First-principles data

Y5B (P2_1/c)
functional: r²SCAN
remark: the magnetic order is undecided
total magnetic moment: 0.69 μB per formula unit

LaMn2As2 (I4/mmm)
functional: GGA-PBE
magnetic moment: 0.00 μB per formula unit

Ag5Cl8 (C2/m)
functional: r2SCAN+rVV10
net magnetisation per formula unit: 2.04 μB

Sc4ZrCo (C2/m)
functional: r²SCAN
net magnetic moment: 0.14 μB per formula unit

Cd2CP2O6Cl2·5H2O (P-1)
functional: r2SCAN+rVV10
total magnetic moment per formula unit: 0.00 μB

ThP2 (Pnma)
functional: r2SCAN+rVV10
total magnetic moment per formula unit: 0.00 μB

Cu3In3Te4I4 (P-4)
functional: r2SCAN+rVV10
magnetic moment: 0.00 μB per formula unit

MnRuRh2Ga2 (Cm)
functional: GGA-PBEsol
remark: another spin order may be lower
total spin moment: 3.53 μB per formula unit

NbMo2C (I4/mmm)
functional: r²SCAN
magnetic moment: 0.00 μB/formula unit

Tl2HgGeTe4 (I-42m)
functional: r²SCAN
net moment: 0.00 μB/formula unit

GdFeO3-type BiMnO3
functional: GGA-PBEsol
net magnetic moment: 4.00 μB per formula unit

Ag2GaBSe4 (I-4)
functional: r2SCAN+rVV10
magnetic moment per formula unit: 0.00 μB

FePdRhGe (F-43m)
functional: LDA (VWN)
remark: another spin order may be lower
total spin moment: 3.13 μB per formula unit

CaNi2F6 (P-31m)
functional: r²SCAN
remark: the magnetic order is undecided
net moment: 4.00 μB/formula unit

Ti2TaMoCo12 (Fmm2)
functional: GGA-PBEsol
remark: another spin order may be lower
magnetic moment: 7.51 μB per formula unit

ZrTaN (P4/nmm)
functional: r²SCAN
magnetic moment: 0.00 μB per formula unit

AlSi2B2O5N2(OH) (C2)
functional: r²SCAN
magnetic moment: 0.00 μB per formula unit

Pt2CoAl4 (P4/mmm)
functional: MS1
remark: another spin order may be lower
magnetic moment: 1.45 μB per formula unit

CaNi4O8 (R-3m)
functional: r2SCAN+U
total magnetic moment: 0.00 μB per formula unit

Gd3InO (Pm-3m)
functional: r2SCAN+rVV10
total magnetic moment: 0.00 μB per formula unit

BaSrCoMnO5 (Pmmm)
functional: WC
remark: another spin order may be lower
magnetic moment: 5.75 μB/formula unit

BaAg4Sb2 (Cmmm)
functional: GGA-PBEsol
magnetic moment per formula unit: 0.00 μB

BaFeTeO6 (P312)
functional: WC
total magnetic moment: 2.00 μB per formula unit

CrWPt6 (P-6m2)
functional: GGA-PBEsol
remark: doubtful: two programs disagree under PBEsol; another spin order may be lower
net magnetic moment: 2.70 μB/formula unit

Ra2YPaO6 (I4/m)
functional: HSE
net moment per formula unit: 0.00 μB

ZrV2Ru5B2 (P4/mbm)
functional: r²SCAN
net moment: 0.00 μB/formula unit

ZrTiAs (P4/nmm)
functional: r²SCAN
total spin moment: 0.00 μB per formula unit

Fe5Si (P-3m1)
functional: GGA-PBEsol
total spin moment: 9.44 μB per formula unit

FeNiPd7 (Fmm2)
functional: r²SCAN
remark: another spin order may be lower
magnetic moment: 6.61 μB per formula unit

rhombohedral Y2Fe17
functional: r²SCAN
total spin moment per formula unit: 42.99 μB

NiCdZn (Imma)
functional: r2SCAN+rVV10
magnetic moment: 0.00 μB/formula unit

La3Fe5HfO14 (P321)
functional: PBE+U
remark: another spin order may be lower
magnetic moment per formula unit: 4.99 μB